Calculated properties

Compound; Space group; Functional; Result
LaPtTl; P6̄2m; DFT-r2SCAN; "unit cell volume 221.0 Å³; number of atoms in the cell 9; volume per atom 24.55 Å³"
ordered YNiGe₀.₅Si₀.₅; P6̄m2; SG4; unit cell volume (6 atoms) 104.8 Å³
Zr₂GeSiO₈; Imm2; DFT-r2SCAN; "unit cell volume 257.5 Å³; number of formula units Z 2; volume per atom 10.73 Å³"
TiCrP; P-62m; DFT-PBE; "unit cell volume 115.1 Å³; number of formula units Z 3"